Calculated properties

crystal	symmetry	method	cell volume [Å³]	number of atoms in the cell
monoclinic ordered Si1.5Ge0.5C	#5	PET-OMat-S (machine-learned potential)	326.0	24